orthorhombic lead(II) oxide (PbO) in Pmn2_1 | r2SCAN+rVV10 | isochoric heat capacity (50 K) 17.4 J/(mol K) | isochoric heat capacity (100 K) 28.2 J/(mol K) | isochoric heat capacity (200 K) 40.0 J/(mol K) | isochoric heat capacity (298 K) 44.6 J/(mol K) | isochoric heat capacity (600 K) 48.4 J/(mol K) | isochoric heat capacity (1000 K) 49.4 J/(mol K) [measured: PbO (phase not stated): heat capacity = 45.77 J/(mol K) (298 K)]
triclinic ZnGa2Te3S in P1 | r2SCAN+rVV10 | isochoric heat capacity (50 K) 65.8 J/(mol K) | isochoric heat capacity (100 K) 118.3 J/(mol K) | isochoric heat capacity (200 K) 155.4 J/(mol K) | isochoric heat capacity (298 K) 165.2 J/(mol K) | isochoric heat capacity (600 K) 172.2 J/(mol K) | isochoric heat capacity (1000 K) 173.6 J/(mol K)
MgZn2TeO6 in C2/c | r2SCAN | isochoric heat capacity (50 K) 24 J/(mol K) | isochoric heat capacity (100 K) 70 J/(mol K) | isochoric heat capacity (200 K) 143 J/(mol K) | isochoric heat capacity (298 K) 185 J/(mol K) | isochoric heat capacity (600 K) 229 J/(mol K) | isochoric heat capacity (1000 K) 242 J/(mol K)
monoclinic CoTi2O2(PO4)2 in P2_1/c | r2SCAN+U | isochoric heat capacity (50 K) 27 J/(mol K) | isochoric heat capacity (100 K) 90 J/(mol K) | isochoric heat capacity (200 K) 190 J/(mol K) | isochoric heat capacity (298 K) 248 J/(mol K) | isochoric heat capacity (600 K) 326 J/(mol K) | isochoric heat capacity (1000 K) 354 J/(mol K)
rhombohedral BaPb2(CO3)2F2 in R-3m | r2SCAN+rVV10 | isochoric heat capacity (50 K) 77 J/(mol K) | isochoric heat capacity (100 K) 147 J/(mol K) | isochoric heat capacity (200 K) 204 J/(mol K) | isochoric heat capacity (298 K) 234 J/(mol K) | isochoric heat capacity (600 K) 282 J/(mol K) | isochoric heat capacity (1000 K) 306 J/(mol K)
tetragonal Na4IrO4 in I4/m | r2SCAN | isochoric heat capacity (50 K) 31.5 J/(mol K) | isochoric heat capacity (100 K) 90.0 J/(mol K) | isochoric heat capacity (200 K) 157.5 J/(mol K) | isochoric heat capacity (298 K) 186.3 J/(mol K) | isochoric heat capacity (600 K) 213.3 J/(mol K) | isochoric heat capacity (1000 K) 220.5 J/(mol K)
cubic Ba2LuRuO6 in Fm-3m | r2SCAN | isochoric heat capacity (50 K) 46 J/(mol K) | isochoric heat capacity (100 K) 106 J/(mol K) | isochoric heat capacity (200 K) 174 J/(mol K) | isochoric heat capacity (298 K) 205 J/(mol K) | isochoric heat capacity (600 K) 236 J/(mol K) | isochoric heat capacity (1000 K) 244 J/(mol K)
rhombohedral ordered CdTe0.5S0.5 in R3m | r2SCAN+rVV10 | isochoric heat capacity (50 K) 22.0 J/(mol K) | isochoric heat capacity (100 K) 36.0 J/(mol K) | isochoric heat capacity (200 K) 45.2 J/(mol K) | isochoric heat capacity (298 K) 47.6 J/(mol K) | isochoric heat capacity (600 K) 49.4 J/(mol K) | isochoric heat capacity (1000 K) 49.6 J/(mol K)
monoclinic BaAgAuSiTe4 in C2 | r2SCAN+rVV10 | isochoric heat capacity (50 K) 112.0 J/(mol K) | isochoric heat capacity (100 K) 156.0 J/(mol K) | isochoric heat capacity (200 K) 183.2 J/(mol K) | isochoric heat capacity (298 K) 191.2 J/(mol K) | isochoric heat capacity (600 K) 197.6 J/(mol K) | isochoric heat capacity (1000 K) 198.4 J/(mol K)
monoclinic MnAl2Se2S2 in C2 | r2SCAN | isochoric heat capacity (50 K) 42.0 J/(mol K) | isochoric heat capacity (100 K) 87.5 J/(mol K) | isochoric heat capacity (200 K) 135.8 J/(mol K) | isochoric heat capacity (298 K) 154.0 J/(mol K) | isochoric heat capacity (600 K) 168.7 J/(mol K) | isochoric heat capacity (1000 K) 172.2 J/(mol K)
hexagonal Y3CuGeS7 in P6_3 | r2SCAN | isochoric heat capacity (50 K) 66 J/(mol K) | isochoric heat capacity (100 K) 157 J/(mol K) | isochoric heat capacity (200 K) 244 J/(mol K) | isochoric heat capacity (298 K) 271 J/(mol K) | isochoric heat capacity (600 K) 292 J/(mol K) | isochoric heat capacity (1000 K) 296 J/(mol K)
rhombohedral MgFe2SnO6 in R3 | r2SCAN+U | isochoric heat capacity (50 K) 16 J/(mol K) | isochoric heat capacity (100 K) 61 J/(mol K) | isochoric heat capacity (200 K) 144 J/(mol K) | isochoric heat capacity (298 K) 188 J/(mol K) | isochoric heat capacity (600 K) 231 J/(mol K) | isochoric heat capacity (1000 K) 243 J/(mol K)
LiNbO3-type PbZnO3 | r2SCAN | isochoric heat capacity (50 K) 20.5 J/(mol K) | isochoric heat capacity (100 K) 48.0 J/(mol K) | isochoric heat capacity (200 K) 85.0 J/(mol K) | isochoric heat capacity (298 K) 102.5 J/(mol K) | isochoric heat capacity (600 K) 118.5 J/(mol K) | isochoric heat capacity (1000 K) 122.5 J/(mol K)
monoclinic lithium rubidium sulfate (RbLiSO4) in P2_1/c | r2SCAN | isochoric heat capacity (50 K) 39.2 J/(mol K) | isochoric heat capacity (100 K) 64.4 J/(mol K) | isochoric heat capacity (200 K) 96.6 J/(mol K) | isochoric heat capacity (298 K) 119.0 J/(mol K) | isochoric heat capacity (600 K) 151.9 J/(mol K) | isochoric heat capacity (1000 K) 165.2 J/(mol K)
orthorhombic titanium monoselenide (TiSe) in Pnma | r2SCAN | isochoric heat capacity (50 K) 9.4 J/(mol K) | isochoric heat capacity (100 K) 27.6 J/(mol K) | isochoric heat capacity (200 K) 42.2 J/(mol K) | isochoric heat capacity (298 K) 46.2 J/(mol K) | isochoric heat capacity (600 K) 49.0 J/(mol K) | isochoric heat capacity (1000 K) 49.6 J/(mol K)
Bi2O2Se in C2/c | r2SCAN+rVV10 | isochoric heat capacity (50 K) 46.5 J/(mol K) | isochoric heat capacity (100 K) 75.0 J/(mol K) | isochoric heat capacity (200 K) 102.0 J/(mol K) | isochoric heat capacity (298 K) 113.0 J/(mol K) | isochoric heat capacity (600 K) 121.5 J/(mol K) | isochoric heat capacity (1000 K) 123.5 J/(mol K)
orthorhombic Ca2BiNbO6 in Cmc2_1 | r2SCAN | isochoric heat capacity (50 K) 42 J/(mol K) | isochoric heat capacity (100 K) 98 J/(mol K) | isochoric heat capacity (200 K) 168 J/(mol K) | isochoric heat capacity (298 K) 200 J/(mol K) | isochoric heat capacity (600 K) 234 J/(mol K) | isochoric heat capacity (1000 K) 243 J/(mol K)
monoclinic Mg3In2F8 in C2/m | r2SCAN+rVV10 | isochoric heat capacity (50 K) 62 J/(mol K) | isochoric heat capacity (100 K) 133 J/(mol K) | isochoric heat capacity (200 K) 231 J/(mol K) | isochoric heat capacity (298 K) 274 J/(mol K) | isochoric heat capacity (600 K) 311 J/(mol K) | isochoric heat capacity (1000 K) 318 J/(mol K)
orthorhombic calcium borohydride borate (Ca3(BH4)3(BO3)) in Cmc2_1 | r2SCAN | isochoric heat capacity (50 K) 35 J/(mol K) | isochoric heat capacity (100 K) 108 J/(mol K) | isochoric heat capacity (200 K) 209 J/(mol K) | isochoric heat capacity (298 K) 264 J/(mol K) | isochoric heat capacity (600 K) 374 J/(mol K) | isochoric heat capacity (1000 K) 451 J/(mol K)
orthorhombic AgScSnS4 in Imma | r2SCAN | isochoric heat capacity (50 K) 45.5 J/(mol K) | isochoric heat capacity (100 K) 95.9 J/(mol K) | isochoric heat capacity (200 K) 144.9 J/(mol K) | isochoric heat capacity (298 K) 159.6 J/(mol K) | isochoric heat capacity (600 K) 170.8 J/(mol K) | isochoric heat capacity (1000 K) 172.9 J/(mol K)
monoclinic Ba2SrIn2As4 in C2/m | r2SCAN+rVV10 | isochoric heat capacity (50 K) 107.1 J/(mol K) | isochoric heat capacity (100 K) 176.4 J/(mol K) | isochoric heat capacity (200 K) 210.6 J/(mol K) | isochoric heat capacity (298 K) 217.8 J/(mol K) | isochoric heat capacity (600 K) 223.2 J/(mol K) | isochoric heat capacity (1000 K) 224.1 J/(mol K)
rhombohedral MgPtF6 in R-3 | r2SCAN | isochoric heat capacity (50 K) 27.2 J/(mol K) | isochoric heat capacity (100 K) 72.0 J/(mol K) | isochoric heat capacity (200 K) 130.4 J/(mol K) | isochoric heat capacity (298 K) 159.2 J/(mol K) | isochoric heat capacity (600 K) 187.2 J/(mol K) | isochoric heat capacity (1000 K) 195.2 J/(mol K)
monoclinic Sr2Sn3O8 in C2/m | r2SCAN | isochoric heat capacity (50 K) 42 J/(mol K) | isochoric heat capacity (100 K) 108 J/(mol K) | isochoric heat capacity (200 K) 204 J/(mol K) | isochoric heat capacity (298 K) 255 J/(mol K) | isochoric heat capacity (600 K) 303 J/(mol K) | isochoric heat capacity (1000 K) 316 J/(mol K)
monoclinic silver thioantimonite (Ag3SbS3) in P2_1/c | r2SCAN | isochoric heat capacity (50 K) 78.4 J/(mol K) | isochoric heat capacity (100 K) 119.7 J/(mol K) | isochoric heat capacity (200 K) 154.7 J/(mol K) | isochoric heat capacity (298 K) 164.5 J/(mol K) | isochoric heat capacity (600 K) 172.2 J/(mol K) | isochoric heat capacity (1000 K) 173.6 J/(mol K) [measured: Ag3SbS3 (pyrargyrite, R3c): heat capacity = 172 J/(mol K) (273 to 373 K, mean over 0-100 C)]
monoclinic PtSiSb in P2_1/c | r2SCAN | isochoric heat capacity (50 K) 18.9 J/(mol K) | isochoric heat capacity (100 K) 42.0 J/(mol K) | isochoric heat capacity (200 K) 61.8 J/(mol K) | isochoric heat capacity (298 K) 68.1 J/(mol K) | isochoric heat capacity (600 K) 73.2 J/(mol K) | isochoric heat capacity (1000 K) 74.1 J/(mol K)
monoclinic (ClO2)BF4 in Cc | r2SCAN+rVV10 | isochoric heat capacity (50 K) 41.6 J/(mol K) | isochoric heat capacity (100 K) 77.6 J/(mol K) | isochoric heat capacity (200 K) 115.2 J/(mol K) | isochoric heat capacity (298 K) 138.4 J/(mol K) | isochoric heat capacity (600 K) 173.6 J/(mol K) | isochoric heat capacity (1000 K) 188.8 J/(mol K)
NH4NaPO3F·H2O in Pc | r2SCAN+rVV10 | isochoric heat capacity (50 K) 35 J/(mol K) | isochoric heat capacity (100 K) 83 J/(mol K) | isochoric heat capacity (200 K) 143 J/(mol K) | isochoric heat capacity (298 K) 181 J/(mol K) | isochoric heat capacity (600 K) 241 J/(mol K) | isochoric heat capacity (1000 K) 281 J/(mol K)
monoclinic TaOI2 in C2/m | r2SCAN+rVV10 | isochoric heat capacity (50 K) 35.6 J/(mol K) | isochoric heat capacity (100 K) 64.4 J/(mol K) | isochoric heat capacity (200 K) 84.0 J/(mol K) | isochoric heat capacity (298 K) 90.8 J/(mol K) | isochoric heat capacity (600 K) 96.8 J/(mol K) | isochoric heat capacity (1000 K) 98.8 J/(mol K)
Al2Se3 in P3m1 | r2SCAN+rVV10 | isochoric heat capacity (50 K) 31.5 J/(mol K) | isochoric heat capacity (100 K) 68.5 J/(mol K) | isochoric heat capacity (200 K) 102.0 J/(mol K) | isochoric heat capacity (298 K) 113.0 J/(mol K) | isochoric heat capacity (600 K) 121.5 J/(mol K) | isochoric heat capacity (1000 K) 123.5 J/(mol K) [measured: Al2Se3 (phase not stated): heat capacity = 28.195 cal/(mol K) (298 K)]
monoclinic Zr3O3N2 in Cm | r2SCAN | isochoric heat capacity (50 K) 17.6 J/(mol K) | isochoric heat capacity (100 K) 56.8 J/(mol K) | isochoric heat capacity (200 K) 117.6 J/(mol K) | isochoric heat capacity (298 K) 150.4 J/(mol K) | isochoric heat capacity (600 K) 184.0 J/(mol K) | isochoric heat capacity (1000 K) 193.6 J/(mol K)
tetragonal Ba3Sc2O5S in P4/mmm | r2SCAN | isochoric heat capacity (50 K) 60 J/(mol K) | isochoric heat capacity (100 K) 129 J/(mol K) | isochoric heat capacity (200 K) 204 J/(mol K) | isochoric heat capacity (298 K) 234 J/(mol K) | isochoric heat capacity (600 K) 263 J/(mol K) | isochoric heat capacity (1000 K) 270 J/(mol K)
tetragonal PbVO3 in P4mm | r2SCAN+U | isochoric heat capacity (50 K) 21.5 J/(mol K) | isochoric heat capacity (100 K) 47.0 J/(mol K) | isochoric heat capacity (200 K) 82.0 J/(mol K) | isochoric heat capacity (298 K) 99.0 J/(mol K) | isochoric heat capacity (600 K) 116.5 J/(mol K) | isochoric heat capacity (1000 K) 121.5 J/(mol K)